Computed values

Calculations on NbAsS (Immm, #71) (using the NbPS cell parameters) with hybrid DFT (HSE06) yield a density of states within about 0.2 eV of the Fermi energy of 0.538 states/eV per atom.
With hybrid DFT (HSE06), we obtain for MgPdCuGa (F-43m) (remark: doubtful: it includes the strain energy of another functional's geometry) a formation enthalpy of -0.53 eV per atom.
With r²SCAN+U, we obtain for Ca3Mn2Si4O14 (C2/c, #15) a formation enthalpy of -3.04 eV per atom.
With DFT (r2SCAN), we obtain for KNaLaTaO5 (P4/nmm, #129) an electron Fröhlich coupling constant of 4.05, a stabilisation energy of the electron polaron of 211 meV, an electron polaron mass of 2.7 mₑ, a hole Fröhlich coupling constant of 7.48 and a mean energy of the longitudinal polar phonons of 50 meV.
With hybrid DFT (HSE06), we obtain for sulfur replacing silicon at the interface between NiSi(001) and Si(001) (1.12·10¹⁴ at./cm²) (remark: a nearly equal site gives another shift; an idealized interface; the same calculation in r2SCAN failed its lab check) an electron Schottky barrier height of 0.58 eV and a p-type Schottky barrier height of 0.57 eV.
With DFT-PBEsol, we obtain for Mg2Zn3Se4Te (R3m, #160) (ε_[1-100] = -2.4%, uniaxial) a minimum optical phonon frequency ω_min at the Γ point (imaginary modes negative) of 22.16 cm^-1.
Calculations on SrCo2O4 (strontium cobalt oxide) (P21/m, #11) with r²SCAN+U yield a total magnetic moment per atom of 0.00 μ_B/atom.
Calculations on ZrIn6 (Fm-3m) with DFT-PBEsol yield a minimum optical phonon frequency ω_min at the Γ point (imaginary modes negative) of 15.52 cm^-1 and an electron mean free path λ (300 K) of 4.164 nm.
With DFT (r2SCAN), we obtain for Sr2PdCmO6 (P21/c) a distance between the nearest palladium and oxygen atoms of 2.01 Å, a shortest Cm–O bond length of 2.16 Å and a distance between the nearest strontium and oxygen atoms of 2.55 Å.
Calculations on hole-type charge carriers in Ta4Co5As5 (tantalum cobalt arsenide) (I-4, #82) with r²SCAN + spin-orbit coupling (remark: The undoped crystal's own electrons and holes change the coefficient by 10 μV/K or more up to 10¹⁹ per cm³ at 900 K, and the second set's often at heavier doping and lower temperature too. Those values, of which some even have their sign reversed, hang on the gap, and on giving electrons and holes the same relaxation time. r2SCAN usually makes a gap too narrow. HSE06 gives these bands a gap of 1.81 eV; The holes are so heavy that they may hop rather than move in bands, which the calculation assumes) yield a thermopower at 600 K for a doping level of 1e+18 cm⁻³ of 846 uV/K, a thermopower at 600 K for a doping level of 1e+19 cm⁻³ of 647 uV/K, a thermopower at 600 K for a doping level of 1e+20 cm⁻³ of 449 uV/K and a thermopower at 600 K for a doping level of 1e+21 cm⁻³ of 250 uV/K.
With r²SCAN+rVV10, we obtain for a ScSi (001) (Cmcm)/Cu2SnTe3 (101) (Imm2) junction an ideal work of separation (W_sep) of 1.54 J/m^2, a closest atomic contact across the interface of 2.30 Å and a ΔΦ (ScSi relative to Cu2SnTe3) of -0.795 eV.
Calculations on Hf2RuAl3 (R-3m) with DFT (r2SCAN) yield a length of lattice vector a of 5.223 Å, a unit-cell parameter c of 12.70 Å, a theoretical density of 8.954 g/cm3 and a mean nearest-neighbour (NN) spacing of 2.733 Å.
With DFT (r2SCAN), we obtain for CaLa2RuC4 (calcium lanthanum ruthenium carbide) (C2/m, #12) a spectral width of the hyperbolic regime of 0.00 eV and a ⟨ε_2^inter⟩ (800–2500 nm) of 23.
Calculations on CsSbF6 (R-3m, #166) with DFT (r2SCAN) yield an electron density-of-states effective mass of 0.85 mₑ, an effective conduction band density of states (300 K) of 2e+19 cm⁻³, a splitting between the lowest and second-lowest conduction bands of 4.39 eV, an effective mass of holes of 6.3 mₑ, a valence band DOS mass of 6.0 mₑ and an effective density of states at the valence band edge at 300 K of 3.6e+20 cm⁻³.
With r²SCAN+rVV10, we obtain for KLi2AgI4 (I-42m) a V_zz at the K nucleus of 0.38 ×10²¹ V/m², an asymmetry parameter η of the K EFG tensor of 0.00, a K NQCC (absolute value) of 0.559 MHz, a highest nuclear quadrupole resonance frequency of potassium of 0.280 MHz, a V_zz at the Li nucleus of 0.147 ×10²¹ V/m² and an asymmetry parameter η of the Li EFG tensor of 0.00.
With DFT (r2SCAN), we obtain for pyrochlore La2Hf2O7 (Fd-3m) a formation enthalpy of -3.85 eV per atom.
Calculations on LaNbO (lanthanum niobium oxide) (P21/m, #11) with DFT (r2SCAN) yield a volume of 17.8 Å3/atom.
With DFT (r2SCAN), we obtain for Ga4TaNb3O16 (gallium tantalum niobium oxide) (C2, #5) (remark: doubtful) a m_h* (harmonic average over directions) of 2.142 mₑ.
Calculations on CuGaSe2 (copper gallium selenide) (P-4m2, #115) with DFT (r2SCAN) yield a theoretical density of 5.55 g/cm3, a ΔE vs. competing phases of 11 meV/atom and an E_coh of 3.51 eV per atom. In the lab, CuGaSe2 (I-42d) shows a cohesive energy of 3.456 eV per atom (mass spectrometry). In the lab, CuGaSe2 (chalcopyrite, I-42d) shows a density of 5.56 g/cm³.
With r²SCAN+rVV10, we obtain for AuZrF6 (gold zirconium fluoride) (P-1, #2) a formation enthalpy of -2.80 eV per atom.
Calculations on a Ru-on-Ge substitution in a-GeO2 (averaged over sites) with hybrid DFT (HSE06) (remark: this method failed its lab check; a learned potential made the glass) yield an effective correlation energy U for charge state +1 of 1.48 eV, an effective correlation energy U for charge state 0 of 1.66 eV and an effective correlation energy U for charge state -1 of 1.70 eV.
Calculations on RbClF (I4/mmm) with DFT-PBEsol yield a volume of 24.3 Å3/atom.
With DFT (LDA), we obtain for As4Se3 (R-3m, #166) (4.5 GPa) a calculated band gap of 0.00 eV.
With r²SCAN+U, we obtain for CrTi2V2O8 (chromium titanium vanadium oxide) (P1, #1) (remark: the magnetic order is undecided) a total magnetic moment per atom of 0.15 μ_B/atom.
With r²SCAN shifted to the HSE06 gap, we obtain for Sr3DyRhO6 (R-3c) a long-wavelength limit of the optical refractive index n_∞ of 2.03, a high-frequency dielectric constant ε_∞ of 4.14, a refractive index at 589 nm of 2.08, a static electronic birefringence of 0.114, an optical anisotropy Δn (589 nm) of 0.126 and an Abbe no. of 30.
With r²SCAN+rVV10 with HSE06 band edges, we obtain for S on Se's site in InSbSe (Pm) (site 1a at 0.6 0 0.86, in the growth that favours it most) a defect formation enthalpy with the Fermi energy at midgap of 0.06 eV.
With r²SCAN+rVV10, we obtain for SnP2Se3S3 (R3) an energy of the next band above the CBM at the same k-point, relative to the CBM of 2.09 eV, a smallest separation ΔE_min to the next band for near-edge hole states of 0.41 eV, a m_h* along the lightest direction of 0.57 mₑ, a highest hole effective mass in any crystal direction of 38.57 mₑ, an absolute VBM offset between spin channels of 0.00 eV and a vertical energy spacing from the valence band edge to the next band below of 0.53 eV.
With r²SCAN+rVV10 with HSE06 band edges, we obtain for a C self-interstitial in Sc2CF2 (P-3m1, #164) (defect formation energy minimized over growth conditions) a defect formation enthalpy with the Fermi energy at midgap of 2.54 eV.
With DFT (r2SCAN), we obtain for ScFe2BP (I4mm) (remark: metallic, and in good metals electrons carry most of the heat) a bulk/shear modulus ratio of 1.56, a longitudinal speed of sound of 7.16 km/s, a transverse speed of sound of 4.21 km/s, a mean sound velocity v_m of 4.67 km/s, a T_D of 606 K and a minimum lattice thermal conductivity of 1.7 W/mK.
With DFT-PBEsol, we obtain for the La-Sc-Os compound LaScOs (P4/nmm, #129) a ρ(300 K) of 43.8 μΩ·cm.
With DFT (r2SCAN), we obtain for the Y-Pd-Ga compound Y2Pd2Ga (Immm, #71) an interband imaginary permittivity ε″ at 0.5 eV of 53, an interband imaginary permittivity ε″ at 0.75 eV of 33, an interband imaginary permittivity ε″ at 1 eV of 31, an interband imaginary permittivity ε″ at 1.25 eV of 31, an interband imaginary permittivity ε″ at 1.5 eV of 21 and an interband imaginary permittivity ε″ at 2 eV of 13.
Calculations on a-SiAlON (32.4 at.% Si, 9.1 at.% Al, 18.7 at.% O and 39.8 at.% N) with r²SCAN+rVV10 (remark: a learned potential made the glass) yield a harmonic vibrational heat capacity per unit mass at 100 K of 0.184 J/(g K), a harmonic vibrational heat capacity per unit mass at 150 K of 0.340 J/(g K), a harmonic vibrational heat capacity per unit mass at 200 K of 0.483 J/(g K), a harmonic vibrational heat capacity per unit mass at 250 K of 0.607 J/(g K), a harmonic vibrational heat capacity per unit mass at 300 K of 0.711 J/(g K) and a harmonic vibrational heat capacity per unit mass at 400 K of 0.866 J/(g K).